Simulation summary

Formula, Symmetry, Theory, Remark, Result
Nb2Si2V, "P4/mbm, no. 127", r2SCAN+SOC, -, unit cell volume (10 atoms) 149.8 Å³
GaGeRu2, "P21, no. 4", r2SCAN meta-GGA, -, conventional cell volume (8 atoms) 112.7 Å³
LaFeO3, R-3c, PET-OMat-S (machine-learned potential), -, "cell volume (hexagonal axes, 30 atoms) 375.3 Å³"
AlB2N3, "P3m1, no. 156", GGA-PBEsol, -, unit cell volume 44.24 Å³; number of formula units Z 1
InAl4N2P3, R3m, HSE06 hybrid DFT, -, volume of the unit cell (hexagonal axes) 515.2 Å³; number of formula units Z 3
cesium magnesium bromide, "P63/mmc, no. 194", r2SCAN+rVV10, -, conventional cell volume 318.0 Å³; number of formula units Z 2
InO3Sc, "R3c, no. 161", vdW-DF-cx, -, "cell volume (hexagonal axes, 30 atoms) 371.4 Å³"
Pt3SnSr2, "R-3m, no. 166", r2SCAN+D3(BJ)-ATM+SOC, -, "volume of the unit cell (hexagonal axes, 18 atoms) 379.5 Å³"
thallium(I) arsenate, "Imm2, no. 44", r2SCAN+rVV10, -, volume of the conventional unit cell 301.3 Å³; number of atoms in the cell 16
Al4As4MgSe, "R3m, no. 160", PET-OMat-S (machine-learned potential), -, unit-cell volume (hexagonal axes) 725.3 Å³; number of atoms in the cell 30
O8Si3Zr, "Immm, no. 71", GGA-PBEsol, -, cell volume 219.1 Å³; number of formula units Z 2
Ba2ScGaO4F2, I4/mmm, MACE-MPA-0 (machine-learned potential), -, unit cell volume (20 atoms) 284.3 Å³
ordered Ba0.75Sr0.25O, "Amm2, no. 38", GGA-PBEsol, doubtful: two programs disagree under PBEsol, unit cell volume 405.1 Å³; number of atoms in the cell 16; volume per atom 25.32 Å³
AsB2Sb, "P-4m2, no. 115", RPBE+D3, -, cell volume 64.29 Å³; number of atoms in the cell 4; volume per atom 16.07 Å³
SSeZn2, "R3m, no. 160", PET-OMat-S (machine-learned potential), -, cell volume (hexagonal axes) 525.5 Å³; number of formula units Z 6
Sr2Mg2Zn3CuSi4, Cm, HSE06 hybrid DFT, -, unit cell volume 476.9 Å³; number of atoms in the cell 24